Computed values

DFT (r2SCAN) gives CdReO4Br [C2/m] a hole mass (along b) of 1.5 m_e and a hole mass (along a) of 5.8 m_e.

DFT (r2SCAN) gives Zn3Mg5 [I4/mcm] a volume of 19.3 Å³ per atom.